{"compound": "FrRh5S8", "space_group": "C2/m", "method": "DFT (r2SCAN)", "VB1–VB2 splitting [eV]": 0.05}
{"compound": "KHgI3·H2O", "space_group": "Pna21", "method": "r2SCAN+rVV10", "VB1–VB2 splitting [eV]": 0.03}
{"compound": "Ba4SbPO", "space_group": "I4mm", "method": "r2SCAN+rVV10", "VB1–VB2 splitting [eV]": 0.00}
{"compound": "Na4ThSe4", "space_group": "C2/m", "method": "r2SCAN+rVV10", "VB1–VB2 splitting [eV]": 0.00}
{"compound": "CsAgP2O6", "space_group": "P21/c", "method": "DFT (r2SCAN)", "VB1–VB2 splitting [eV]": 0.00}
{"compound": "BaAs2O6", "space_group": "P63/mcm", "method": "DFT (r2SCAN)", "VB1–VB2 splitting [eV]": 0.00}
{"compound": "RbHf2Br9", "space_group": "P2/c", "method": "r2SCAN+rVV10", "VB1–VB2 splitting [eV]": 0.00}
{"compound": "C10H10OS", "space_group": "P-1", "method": "r2SCAN+rVV10", "VB1–VB2 splitting [eV]": 0.00}
{"compound": "KScGeCl6", "space_group": "P-31c", "method": "r2SCAN+rVV10", "VB1–VB2 splitting [eV]": 0.00}
{"compound": "Fr2CaCl4", "space_group": "I4/mmm", "method": "r2SCAN+rVV10", "VB1–VB2 splitting [eV]": 0.00}
{"compound": "Cs3Ag(SeO4)2", "space_group": "P-3m1", "method": "DFT (r2SCAN)", "VB1–VB2 splitting [eV]": 0.00}
{"compound": "C16H12ClFO2S", "space_group": "P-1", "method": "r2SCAN+rVV10", "VB1–VB2 splitting [eV]": 0.04}
{"compound": "C13H10BrClN2PdS", "space_group": "P-1", "method": "r2SCAN+rVV10", "VB1–VB2 splitting [eV]": 0.07}
{"compound": "CsMg4SbAs2", "space_group": "P4/mmm", "method": "r2SCAN+rVV10", "VB1–VB2 splitting [eV]": 0.02}
{"compound": "Rb5CuAs2", "space_group": "P63/mmc", "method": "r2SCAN+rVV10", "VB1–VB2 splitting [eV]": 0.00}
{"compound": "CdTe", "space_group": "Pmmn", "method": "r2SCAN+rVV10", "VB1–VB2 splitting [eV]": 0.00}